The V_Cl defect in SrHg₂O₂Cl₂ in P2₁/c, monoclinic (Wyckoff 4e, x = 0.46, y = 0.6, z = 0.11, equilibrated with the competing phases the compound would decompose into) was studied in r²SCAN with HSE06 band edges, where its E_f(q = +1, E_F = E_VBM) equals -1.51 eV and its E_f(q = -1, E_F = E_VBM) equals 4.12 eV.
Within r²SCAN with HSE06 band edges, the Nbᵢ defect in CuNbS₃ in Pnma, orthorhombic (Δμ at the growth limit of lowest defect ΔH_f) (remark: further charges may be stable) is found to have an E_f(q = +5, E_F = E_VBM) of -0.68 eV, an E_f(q = +4, E_F = E_VBM) of -0.42 eV, an E_f(q = +3, E_F = E_VBM) of 0.10 eV and an E_f(q = +2, E_F = E_VBM) of 0.92 eV.
Within r²SCAN with HSE06 band edges, the F_O defect in In₂Ti₂O₇ in C2/m, monoclinic (growth environment most conducive to this defect, lattice site 2c (0, 0, 0.5)) (remark: further charges may be stable) is found to have an E_f(q = +1, E_F = E_VBM) of -3.12 eV and an E_f(q = 0, E_F = E_VBM) of 0.77 eV.
The Caᵢ defect in CaGeO₃ perovskite in Pnma, orthorhombic (Δμ at the growth limit of lowest defect ΔH_f) was studied in r²SCAN with HSE06 band edges (remark: further charges may be stable), where its E_f(q = +1, E_F = E_VBM) equals 5.13 eV and its E_f(q = 0, E_F = E_VBM) equals 9.00 eV.
Ge vacancy in Zn2GeSiN4 in P21 (in equilibrium with the phases into which the crystal would decompose) was studied in r²SCAN with HSE06 band edges, where its E_f(q = +2, E_F = E_VBM) equals 3.96 eV, its E_f(q = +1, E_F = E_VBM) equals 5.26 eV, its E_f(q = 0, E_F = E_VBM) equals 7.17 eV, its E_f(q = -1, E_F = E_VBM) equals 9.73 eV, its E_f(q = -2, E_F = E_VBM) equals 12.61 eV and its E_f(q = -3, E_F = E_VBM) equals 15.85 eV.
The Cl_O defect in Ba₂Si₃O₈ in P2₁/c, monoclinic (4e site, x = 0.23, y = 0.23, z = 0.48, in the growth limit that most favours the defect) was studied in r²SCAN with HSE06 band edges, where its E_f(q = +1, E_F = E_VBM) equals -2.01 eV, its E_f(q = 0, E_F = E_VBM) equals 3.18 eV and its E_f(q = -1, E_F = E_VBM) equals 7.54 eV.
Ti vacancy in Ti2Ni2GaSb in I-42d (in the growth that favours it most) was studied in r²SCAN with HSE06 band edges (remark: further charges may be stable), where its E_f(q = 0, E_F = E_VBM) equals 3.03 eV, its E_f(q = -1, E_F = E_VBM) equals 3.43 eV, its E_f(q = -2, E_F = E_VBM) equals 3.97 eV, its E_f(q = -3, E_F = E_VBM) equals 4.58 eV and its E_f(q = -4, E_F = E_VBM) equals 5.33 eV.
Within r²SCAN with HSE06 band edges, the V_Al defect in alpha-CuAlCl₄ (Δμ at the growth limit of lowest defect ΔH_f) is found to have an E_f(q = -3, E_F = E_VBM) of 9.29 eV.
The O_N defect in Sr₂TaN₃ in C2/c, monoclinic (Wyckoff site 8f, x = 0.17, y = 0.34, z = 0.37, optimal growth conditions for forming this defect) was studied in r²SCAN with HSE06 band edges, where its E_f(q = +1, E_F = E_VBM) equals -1.93 eV and its E_f(q = -1, E_F = E_VBM) equals 4.00 eV.
Within r²SCAN+rVV10 with HSE06 band edges, a substitutional vanadium impurity at the Cd site in Cd₄Te₃Se in P4̄3m, cubic (Δμ at the growth limit of lowest defect ΔH_f) is found to have an E_f(q = +2, E_F = E_VBM) of 0.98 eV, an E_f(q = +1, E_F = E_VBM) of 0.58 eV, an E_f(q = 0, E_F = E_VBM) of 1.38 eV and an E_f(q = -1, E_F = E_VBM) of 3.63 eV.
Within r²SCAN with HSE06 band edges, the V_Cu defect in Dy₃CuGeSe₇ in P6₃, hexagonal (Δμ at the growth limit of lowest defect ΔH_f) (remark: further charges may be stable) is found to have an E_f(q = +1, E_F = E_VBM) of 1.16 eV, an E_f(q = 0, E_F = E_VBM) of 1.16 eV and an E_f(q = -1, E_F = E_VBM) of 1.39 eV.
Within r²SCAN with HSE06 band edges, the Hᵢ defect in tetragonal AgInS₂ (Δμ at the growth limit of lowest defect ΔH_f) is found to have an E_f(q = +1, E_F = E_VBM) of 0.31 eV, an E_f(q = 0, E_F = E_VBM) of 1.75 eV and an E_f(q = -1, E_F = E_VBM) of 3.46 eV.
Within r²SCAN with HSE06 band edges, N vacancy in YTa3N6 in P21/m (site 2e at 0.47 0.25 0.1, in equilibrium with the phases into which the crystal would decompose) (remark: further charges may be stable) is found to have an E_f(q = +3, E_F = E_VBM) of -3.53 eV, an E_f(q = +2, E_F = E_VBM) of -2.24 eV, an E_f(q = +1, E_F = E_VBM) of -0.95 eV and an E_f(q = 0, E_F = E_VBM) of 0.34 eV.
Ge on Sb's site in TaRuSb in F-43m (in the growth that favours it most) was studied in r²SCAN with HSE06 band edges, where its E_f(q = 0, E_F = E_VBM) equals 1.04 eV and its E_f(q = -1, E_F = E_VBM) equals 1.05 eV.
Within r²SCAN+rVV10 with HSE06 band edges, O on S's site in TlSbP2S6 in P21 (site 2a at 0.33 0.42 0.0, in the growth that favours it most) (remark: further charges may be stable) is found to have an E_f(q = +1, E_F = E_VBM) of 0.30 eV and an E_f(q = 0, E_F = E_VBM) of 0.43 eV.
The Cl_Se defect in BiSe₂ in C2/m, monoclinic (4i site at (0.35, 0, 0.39), under the growth conditions most favorable for the defect) was studied in r²SCAN+rVV10 with HSE06 band edges, where its E_f(q = +1, E_F = E_VBM) equals -0.17 eV and its E_f(q = 0, E_F = E_VBM) equals 0.86 eV.